Simulation summary

CdInPS (R3m) by r²SCAN+rVV10 and r²SCAN => maximum longitudinal piezoelectric stress coefficient 0.28 C m⁻², maximum longitudinal piezoelectric coefficient d$_{33}$* 3.6 pC/N, max. shear d coefficient 5.6 pC/N, magnitude of d$_{h}$ 0.6 pC/N, maximum g$_{33}$ over all directions 37.7 mV m/N, maximum thickness-mode electromechanical coupling coefficient k_t² 0.7 %
Tb$_{3}$Cu$_{3}$Sb$_{4}$ (terbium copper antimonide) (I$\bar{4}$3d) by DFT-r2SCAN => maximum longitudinal piezoelectric stress coefficient 0.80 C m⁻², maximum longitudinal piezoelectric coefficient d$_{33}$* 7.2 pC/N, max. shear d coefficient 12.4 pC/N, magnitude of d$_{h}$ 0.0 pC/N, maximum g$_{33}$ over all directions 25.9 mV m/N, maximum thickness-mode electromechanical coupling coefficient k_t² 1.5 %
Mg$_{4}$Se$_{3}$S (Pmn2$_{1}$) by r²SCAN+rVV10 and r²SCAN => maximum longitudinal piezoelectric stress coefficient 0.52 C m⁻², maximum longitudinal piezoelectric coefficient d$_{33}$* 11.9 pC/N, max. shear d coefficient 15.7 pC/N, magnitude of d$_{h}$ 0.9 pC/N, maximum g$_{33}$ over all directions 168 mV m/N, maximum thickness-mode electromechanical coupling coefficient k_t² 5.3 %
MgMn$_{3}$Te$_{4}$ (magnesium manganese telluride) (P$\bar{4}$m2) by r²SCAN+rVV10 and PBEsol+U => maximum longitudinal piezoelectric stress coefficient 0.08 C m⁻², maximum longitudinal piezoelectric coefficient d$_{33}$* 2.4 pC/N, max. shear d coefficient 5.1 pC/N, magnitude of d$_{h}$ 0.0 pC/N, maximum g$_{33}$ over all directions 31.8 mV m/N, maximum thickness-mode electromechanical coupling coefficient k_t² 0.1 %
MgZn$_{7}$Se$_{8}$ (magnesium zinc selenide) (F$\bar{4}$3m) by DFT-r2SCAN => maximum longitudinal piezoelectric stress coefficient 0.04 C m⁻², maximum longitudinal piezoelectric coefficient d$_{33}$* 0.5 pC/N, max. shear d coefficient 0.8 pC/N, magnitude of d$_{h}$ 0.0 pC/N, maximum g$_{33}$ over all directions 5.9 mV m/N, maximum thickness-mode electromechanical coupling coefficient k_t² 0.0 %
AgInGa$_{4}$Te$_{8}$ (silver indium gallium telluride) (C2) by r²SCAN+rVV10 and r²SCAN => maximum longitudinal piezoelectric stress coefficient 0.08 C m⁻², maximum longitudinal piezoelectric coefficient d$_{33}$* 1.7 pC/N, max. shear d coefficient 4.1 pC/N, magnitude of d$_{h}$ 0.1 pC/N, maximum g$_{33}$ over all directions 15.0 mV m/N, maximum thickness-mode electromechanical coupling coefficient k_t² 0.1 %
Cu4Ge3SiO12 (Pmm2) by r²SCAN+rVV10 and HSE06 => maximum longitudinal piezoelectric stress coefficient 0.03 C m⁻², maximum longitudinal piezoelectric coefficient d$_{33}$* 0.4 pC/N, max. shear d coefficient 1.0 pC/N, magnitude of d$_{h}$ 0.2 pC/N, maximum g$_{33}$ over all directions 7.1 mV m/N, maximum thickness-mode electromechanical coupling coefficient k_t² 0.0 %
TaMnCoAl intermetallic (F$\bar{4}$3m) by DFT-r2SCAN => maximum longitudinal piezoelectric stress coefficient 0.69 C m⁻², maximum longitudinal piezoelectric coefficient d$_{33}$* 2.3 pC/N, max. shear d coefficient 4.0 pC/N, magnitude of d$_{h}$ 0.0 pC/N, maximum g$_{33}$ over all directions 4.8 mV m/N, maximum thickness-mode electromechanical coupling coefficient k_t² 0.2 %
SrZnMnF6 (P312) by r²SCAN+U and HSE06 => maximum longitudinal piezoelectric stress coefficient 0.07 C m⁻², maximum longitudinal piezoelectric coefficient d$_{33}$* 1.6 pC/N, max. shear d coefficient 3.2 pC/N, magnitude of d$_{h}$ 0.0 pC/N, maximum g$_{33}$ over all directions 26.0 mV m/N, maximum thickness-mode electromechanical coupling coefficient k_t² 0.1 %
MgCdS2 (P-4m2) by DFT-r2SCAN => maximum longitudinal piezoelectric stress coefficient 0.35 C m⁻², maximum longitudinal piezoelectric coefficient d$_{33}$* 6.1 pC/N, max. shear d coefficient 11.2 pC/N, magnitude of d$_{h}$ 0.0 pC/N, maximum g$_{33}$ over all directions 88.2 mV m/N, maximum thickness-mode electromechanical coupling coefficient k_t² 1.8 %
RuSbAs (Pmn2$_{1}$) by DFT-r2SCAN => maximum longitudinal piezoelectric stress coefficient 0.12 C m⁻², maximum longitudinal piezoelectric coefficient d$_{33}$* 0.7 pC/N, max. shear d coefficient 0.9 pC/N, magnitude of d$_{h}$ 0.2 pC/N, maximum g$_{33}$ over all directions 2.6 mV m/N, maximum thickness-mode electromechanical coupling coefficient k_t² 0.0 %
Nb$_{2}$RuPtSn$_{2}$ intermetallic (I$\bar{4}$2d) by DFT-r2SCAN => maximum longitudinal piezoelectric stress coefficient 1.24 C m⁻², maximum longitudinal piezoelectric coefficient d$_{33}$* 8.5 pC/N, max. shear d coefficient 16.3 pC/N, magnitude of d$_{h}$ 0.0 pC/N, maximum g$_{33}$ over all directions 27.8 mV m/N, maximum thickness-mode electromechanical coupling coefficient k_t² 1.9 %